Calculated properties

CdHfF₆ in Fm3̄m / r2SCAN / unit cell volume (Z = 4): 600.7 Å³
ordered Hf₂CTe₀.₅Se₀.₅ in P6̄m2 / r2SCAN / unit cell volume: 133.6 Å³ / number of atoms in the cell: 8
LiMgBi in P6₃mc / PET-OMAD-S+D3(BJ) (machine-learned potential) / cell volume: 140.9 Å³ / number of atoms in the cell: 6
Sc₂IrO₅ in R3̄m / r2SCAN / conventional cell volume (hexagonal axes): 335.8 Å³ / number of atoms in the cell: 24 / volume per atom: 13.99 Å³
IrCu₂ in P3̄m1 / rSCAN / unit-cell volume (Z = 1): 38.10 Å³
Ti₅Pt₃ in P4/mmm / PBEsol / volume of the unit cell (Z = 1): 123.8 Å³
Ga₂BSbAs₂ in P3m1 / PET-OMAD-S+D3(BJ) (machine-learned potential) / volume of the conventional unit cell (6 atoms): 122.5 Å³ / volume per atom: 20.42 Å³
CoNi₂Zn₂P₂S₂ in R3m / r2SCAN+rVV10 / unit-cell volume (hexagonal axes, Z = 3): 426.9 Å³